With PBEsol+D3(BJ), we obtain for Cu₃In₂Bi [Amm2] (at 10 GPa) a N(E) within ~0.2 eV of EF of 0.312 states/eV per atom.

Calculations on SrMn₂As₂ [I4/mmm] (at 300 K) with r²SCAN yield a median free path of the heat carriers of 11 nm, a thermal-conductivity-weighted median phonon group velocity of 2.0 km s⁻¹ and a median phonon scattering time for heat-carrying modes of 5.5 ps.

Calculations on FePd₄PtP [P4/mmm] with r²SCAN yield a ρλ along the worst axis of 46.1 ×10⁻¹⁶ Ω m².

With r²SCAN, we obtain for K₂LiBS₃ [C2] an electron effective mass at 12° from the a axis of 1.9 m_0, an electron effective mass along b of 3.6 m_0 and a me* (12° from c*) of 7.6 m_0.